Computed values

Within r2SCAN, ordered Sc0.5Al0.5N (No. 26) (remark: signs depend on the cell's orientation) is found to have a r23^el of -0.78 pm/V, a r13^el of -0.91 pm/V, a r51^el of -0.88 pm/V, a r42^el of -0.73 pm/V and a r33^el of 0.53 pm/V.
Tb3SiBr3 (I4132) was studied in r2SCAN, where its plasma frequency ωp equals 1.9 eV, its root mean square electron velocity on the Fermi surface equals 0.35 ×10⁶ m/s, its ω_log equals 11 meV, its ħω̄_2 equals 16 meV, its λ⟨(ħω)²⟩ equals 67 meV² and its median phonon energy weighted by α²F(ω)/ω equals 10 meV.
Al2SiSe (No. 122) was studied in r2SCAN, where its highest polar longitudinal optical phonon frequency equals 496 cm-1.
NaHgGaBr4 (C2/m) was studied in r2SCAN+rVV10, where its EFG tensor eigenvalue Vzz for Na equals -0.26 ×10²¹ V/m², its EFG asymmetry parameter η at the Na site equals 0.32, its Na quadrupolar coupling constant CQ (absolute value) equals 0.656 MHz, its maximum sodium nuclear quadrupole resonance (NQR) frequency equals 0.334 MHz, its EFG tensor eigenvalue Vzz for Ga equals -4.53 ×10²¹ V/m² and its EFG asymmetry parameter η at the Ga site equals 0.70.
AgZn3 (Cmcm) was studied in r2SCAN, where its Ag 4d PDOS at EF (states/eV/Ag atom) equals 0.030 and its Zn 3d PDOS at EF (states/eV/Zn atom) equals 0.004.
CaTeSe2 (P4/mmm) was studied in r2SCAN+rVV10, where its Fermi-level density of states equals 0.27 per eV per atom.
Within r2SCAN, Ti4TaRu5 (No. 123) is found to have a second-order elastic constant C11 of 437 GPa, a second-order elastic constant C12 of 130 GPa, a second-order elastic constant C13 of 138 GPa, a second-order elastic constant C33 of 450 GPa, a second-order elastic constant C44 of 95.4 GPa and a second-order elastic constant C66 of 97.6 GPa.
Gd on Sr's site in SrSnSi3O9 (P-6c2) was studied in HSE06 (remark: 4f levels left out), where its (1-/1+) CTL above the VBM equals 4.52 eV and its (1-/1+) CTL below the CBM equals 1.21 eV.
Si56C31O6H7 glass (at.%, density 2.171 g/cm³) was studied in r2SCAN+rVV10 (remark: a learned potential made the glass), where its pressure equals -4.6 GPa.
Within r2SCAN with HSE06 band edges, the N vacancy in Y2(CN2)3 (No. 167) (chemical potential limit: equilibrium with host decomposition phases) is found to have a defect formation energy of the +1 charge state for EF at the valence band edge of -0.81 eV, a defect formation energy of the 0 charge state for EF at the valence band edge of 2.98 eV, a defect formation energy of the -1 charge state for EF at the valence band edge of 7.24 eV, a defect formation energy of the -2 charge state for EF at the valence band edge of 12.13 eV and a defect formation energy of the -3 charge state for EF at the valence band edge of 17.20 eV.
Within r2SCAN+U, NiSiF6 (No. 148) is found to have a vib. free energy (50 K) of 71 meV per atom, a vib. free energy (100 K) of 69 meV per atom, a vib. free energy (200 K) of 61 meV per atom, a vib. free energy (298 K) of 46 meV per atom, a vib. free energy (600 K) of -35 meV per atom and a vib. free energy (1000 K) of -197 meV per atom.
Within PBEsol, Ba2TiO4 (Fmm2) is found to have a theoretical direct gap Eg^dir of 2.10 eV.
ZnBeS2 (No. 33) was studied in r2SCAN (remark: signs depend on the cell's orientation), where its piezoelectric coefficient e15 equals 0.05 C m⁻², its piezoelectric coefficient e24 equals 0.03 C m⁻², its piezoelectric coefficient e31 equals 0.06 C m⁻², its piezoelectric coefficient e32 equals 0.07 C m⁻² and its piezoelectric coefficient e33 equals 0.01 C m⁻².
Within r2SCAN, KBe2B3O7 (C2/c) (at 600 K) is found to have a cubic anharmonic force as a percentage of the harmonic force at classical thermal displacements of 18.
Within PBEsol, Ca at the Mg position (site 2 of 2) in Mg2SnSiAs4 (No. 82) (1-in-10 replacement) is found to have a theoretical largest eigenvalue gap in the neighborhood of the Fermi level of 0.994 eV and a theoretical E_gap (HOMO-LUMO) of 0.994 eV.
Within r2SCAN+U, LaCr3O6 (Cmcm) is found to have an atomic volume of 12.7 Å3/atom.